According to DD-RSH-CAM, Mg_Al in AlBr4Cu in P-42c (remark: further charges may be stable) has a trap level E_t − E_v (0/−) of 2.84 eV and a trap depth E_c − E_t (0/−) of 3.28 eV.

According to hybrid DFT (HSE06), F_O in scheelite-type O4ScV in I41/a (remark: further charges may be stable) has a trap level E_t − E_v (+/0) of 2.18 eV and a trap depth E_c − E_t (+/0) of 1.79 eV.

According to hybrid DFT (HSE06), Se vacancy in CdSe in P63mc (site 2b at 1/3 2/3 0.44) (remark: further charges may be stable) has a trap level E_t − E_v (2+/0) of 1.12 eV and a trap depth E_c − E_t (2+/0) of 0.43 eV.

According to r²SCAN with HSE06 band edges, interstitial Rb in Rb2WO4 in C2/m (remark: further charges may be stable) has a trap level E_t − E_v (+/0) of 4.73 eV and a trap depth E_c − E_t (+/0) of 1.44 eV.

According to r²SCAN with HSE06 band edges, Y_i in O3ScY in Ibca has a trap level E_t − E_v (2+/+) of 4.43 eV, a trap depth E_c − E_t (2+/+) of 1.18 eV, a trap level E_t − E_v (+/0) of 4.79 eV and a trap depth E_c − E_t (+/0) of 0.82 eV.

At the DFT (r2SCAN) level, a nearest-neighbor Li_Ga–Be_Ga pair in beta-Ga2O3 in C2/m (remark: the host may rearrange around Be_Ga–Li_Ga(+1)) shows a trap level E_t − E_v (+/0) of 0.18 eV.

At the hybrid DFT (HSE06) level, H_i in O7Sr2V2 in C2/m shows a trap level E_t − E_v (+/0) of 3.11 eV and a trap depth E_c − E_t (+/0) of 1.78 eV.

At the r²SCAN with HSE06 band edges level, H_i in As4GeNa8 in Fd-3m (remark: further charges may be stable) shows a trap level E_t − E_v (+/−) of 0.68 eV and a trap depth E_c − E_t (+/−) of 0.02 eV.

At the DD-RSH-CAM level, V_O in calcite-type BO3Sc (remark: further charges may be stable) shows a trap level E_t − E_v (−/2−) of 7.67 eV and a trap depth E_c − E_t (−/2−) of 0.72 eV.

At the DFT (r2SCAN) level, a nearest-neighbor H_i–N_O pair in baddeleyite-type HfO2 shows a trap level E_t − E_v (2+/0) of 0.76 eV and a trap level E_t − E_v (0/2−) of 3.77 eV.

At the DD-RSH-CAM level, V_Te in AgLaOTe in P4/nmm shows a trap level E_t − E_v (2+/0) of 0.72 eV, a trap depth E_c − E_t (2+/0) of 1.97 eV, a trap level E_t − E_v (0/−) of 2.02 eV and a trap depth E_c − E_t (0/−) of 0.68 eV.

At the hybrid DFT (HSE06) level, Y_i in xenotime O4PY shows a trap level E_t − E_v (3+/+) of 4.06 eV, a trap depth E_c − E_t (3+/+) of 3.76 eV, a trap level E_t − E_v (+/−) of 5.33 eV, a trap depth E_c − E_t (+/−) of 2.50 eV and a trap level E_t − E_v (−/3−) of 6.38 eV.

At the r²SCAN with HSE06 band edges level, Cr on Y's site in Y2OS2 in P21/c (site 4e at 0.36 0.55 0.25) (remark: further charges may be stable) shows a trap level E_t − E_v (3+/2+) of 0.17 eV, a trap depth E_c − E_t (3+/2+) of 3.41 eV, a trap level E_t − E_v (2+/0) of 0.71 eV, a trap depth E_c − E_t (2+/0) of 2.87 eV, a trap level E_t − E_v (0/−) of 1.64 eV and a trap depth E_c − E_t (0/−) of 1.94 eV.

According to r²SCAN with HSE06 band edges, H_i in berlinite (AlO4P) in P3121 has a trap level E_t − E_v (+/−) of 4.88 eV and a trap depth E_c − E_t (+/−) of 2.83 eV.

According to hybrid DFT (HSE06), Hf_Si in a-HfSiNO (atomic ratio Hf:Si:N:O = 18.2:18.2:18.2:45.5) (site-to-site average) (remark: this method failed its lab check in oxides; a learned potential made the glass; the carrier often lies away from the defect) has a trap level E_t − E_v (+/0) of 0.66 eV, a trap depth E_c − E_t (+/0) of 3.72 eV, a trap level E_t − E_v (0/−) of 3.82 eV and a trap depth E_c − E_t (0/−) of 0.57 eV.

At the DD-RSH-CAM level, Sn_Te in Ba5SnTe6 in C2/m (lattice site 4i, frac. coords [0.26, 0, 0.74]) (remark: further charges may be stable) shows a trap level E_t − E_v (−/2−) of 1.82 eV and a trap depth E_c − E_t (−/2−) of 0.73 eV.

According to DD-RSH-CAM, Br_Se in AsGeSe in Pnna (remark: further charges may be stable) has a trap level E_t − E_v (+/−) of 1.74 eV and a trap depth E_c − E_t (+/−) of 0.82 eV.

According to r²SCAN with HSE06 band edges, Al_Zn in O4Y2Zn in C2/m (remark: further charges may be stable) has a trap level E_t − E_v (+/−) of 3.29 eV and a trap depth E_c − E_t (+/−) of 1.34 eV.

At the PBE0 level, a nearest-neighbor Sn_In–Mo_In pair in cubic In2O3 (remark: at or just beyond a band edge in HSE06) shows a trap level E_t − E_v (2+/+) of 3.06 eV and a trap depth E_c − E_t (2+/+) of 0.24 eV.

At the hybrid DFT (HSE06) level, Fe_Si in BaO9Si4 in P-6c2 (crystallographic site 2c: x/a = 1/3, y/b = 2/3, z/c = 0) shows a trap level E_t − E_v (+/0) of 0.63 eV, a trap depth E_c − E_t (+/0) of 5.56 eV, a trap level E_t − E_v (0/−) of 1.39 eV, a trap depth E_c − E_t (0/−) of 4.80 eV, a trap level E_t − E_v (−/2−) of 5.29 eV and a trap depth E_c − E_t (−/2−) of 0.89 eV.

At the r²SCAN with HSE06 band edges level, V_O in AlO3Sc perovskite (8d: 0.19, 0.56, 0.69) shows a trap level E_t − E_v (2+/+) of 3.32 eV, a trap depth E_c − E_t (2+/+) of 3.25 eV, a trap level E_t − E_v (+/0) of 3.92 eV, a trap depth E_c − E_t (+/0) of 2.66 eV, a trap level E_t − E_v (0/−) of 5.87 eV and a trap depth E_c − E_t (0/−) of 0.70 eV.

According to r²SCAN with HSE06 band edges, V_N in wurtzite-derived BeN2Si (site 4a: 0.08 0.62 0.37) has a trap level E_t − E_v (−/2−) of 5.71 eV, a trap depth E_c − E_t (−/2−) of 0.79 eV, a trap level E_t − E_v (2−/3−) of 6.40 eV and a trap depth E_c − E_t (2−/3−) of 0.10 eV.

According to DD-RSH-CAM, interstitial H in Au3NbTe4 in P-43m has a trap level E_t − E_v (+/−) of 0.37 eV and a trap depth E_c − E_t (+/−) of 1.30 eV.

According to DD-RSH-CAM, Ga on In's site in InGa3O6 in P-1 has a trap level E_t − E_v (2+/+) of 0.80 eV, a trap depth E_c − E_t (2+/+) of 4.42 eV, a trap level E_t − E_v (+/0) of 1.40 eV and a trap depth E_c − E_t (+/0) of 3.82 eV.